## Cl1 Cs1 Na2 Te1 (Cmcm)
r2SCAN+rVV10 results
calculated min. direct gap (incl. SOC): 2.71 eV

## Bi1 Cs1 I6 Sn1 (P312)
r2SCAN+rVV10 results
calculated min. direct gap (incl. SOC): 1.45 eV

## Au1 C2 K1 (P4/mmm)
r²SCAN results
calculated min. direct gap (incl. SOC): 2.05 eV

## Hg2In2ZrCl6 (C2/m)
r2SCAN+rVV10 results
calculated min. direct gap (incl. SOC): 1.14 eV

## Br6 Rb1 Th1 Tl1 (P$\bar{3}$1c)
r2SCAN+rVV10 results
calculated min. direct gap (incl. SOC): 3.71 eV

## Br1 H1 Hf1 Se1 (R3m)
r2SCAN+rVV10 results
calculated min. direct gap (incl. SOC): 2.34 eV

## Na2Li2ZnTeO6 (C2)
r²SCAN results
calculated min. direct gap (incl. SOC): 3.36 eV

## Bi1 Cu1 Te2 (Pnma)
r2SCAN+rVV10 results
calculated min. direct gap (incl. SOC): 0.33 eV

## Hg1 I4 In2 Pb1 (C2/m)
r2SCAN+rVV10 results
calculated min. direct gap (incl. SOC): 1.38 eV

## Cu2 Se1 Te2 Zr1 (C2/m)
r²SCAN results
calculated min. direct gap (incl. SOC): 0.44 eV

## Al2 As1 Sb1 (P$\bar{4}$m2)
r2SCAN+rVV10 results
calculated min. direct gap (incl. SOC): 0.86 eV

## La2 O5 Te1 (P2$_1$/c)
r²SCAN results
calculated min. direct gap (incl. SOC): 3.19 eV

## H4 O6 Rb2 Te1 (C2/c)
r2SCAN+rVV10 results
calculated min. direct gap (incl. SOC): 3.56 eV

## osmium sesquisilicide (Pbcn)
r²SCAN results
calculated min. direct gap (incl. SOC): 0.86 eV
experiment: band gap 2.3 eV (direct, approximate)

## Na1 O8 S2 Sb1 (C2/m)
r²SCAN results
calculated min. direct gap (incl. SOC): 3.89 eV

## C4H14O6P2Sn (P21/c)
r2SCAN+rVV10 results
calculated min. direct gap (incl. SOC): 6.22 eV

## Ag1 S1 Sr1 Te2 Y1 (Cmcm)
r2SCAN+rVV10 results
calculated min. direct gap (incl. SOC): 1.44 eV

## Ac3 Cs1 F10 (Fm$\bar{3}$m)
r²SCAN results
calculated min. direct gap (incl. SOC): 6.80 eV

## bismuth oxysulfide (Pnnm)
r²SCAN results
calculated min. direct gap (incl. SOC): 1.32 eV

## B12 Cl1 H12 Tl3 (R$\bar{3}$m)
r²SCAN results
calculated min. direct gap (incl. SOC): 3.90 eV